{"formula": "CaAgAu", "sg": "Imm2", "xc": "r2SCAN", "width of the energy range where the principal components of Re ε differ in sign [eV]": 0.00, "mean imaginary part of the interband dielectric function from 800 to 2500 nm": 22}
{"formula": "LaCu5Zn7", "sg": "Imm2", "xc": "r2SCAN", "imaginary dielectric function ε_2 (interband only) at 0.5 eV": 157, "imaginary dielectric function ε_2 (interband only) at 0.75 eV": 82, "imaginary dielectric function ε_2 (interband only) at 1 eV": 38, "imaginary dielectric function ε_2 (interband only) at 1.25 eV": 26, "imaginary dielectric function ε_2 (interband only) at 1.5 eV": 20, "imaginary dielectric function ε_2 (interband only) at 2 eV": 18}
{"formula": "TiCo6Al", "sg": "P4/mmm", "xc": "r2SCAN", "unscreened free-carrier plasma energy ħω_p [eV]": 3.72, "minimum unscreened ħω_p over polarizations [eV]": 3.16, "position of the lowest plasmon resonance [eV]": 14.26, "plasmonic quality factor −ε_1/ε_2 at 633 nm": 0.23, "α_s (opaque sample) [%]": 37, "visible transmittance T_vis at a film thickness of 10 nm [%]": 17}
{"formula": "Ca5AgAu2", "sg": "I4/mcm", "xc": "r2SCAN", "Drude plasma energy ħΩ_p [eV]": 2.95, "Fermi velocity v_F (rms) [×10⁵ m/s]": 4.06, "resistivity–mean free path product (ρλ) [×10⁻¹⁶ Ω m²]": 24.3, "minimum plasma energy ħω_p [eV]": 2.81, "maximum plasma frequency [eV]": 3.01, "ρλ product along the best axis [×10⁻¹⁶ Ω m²]": 23.5}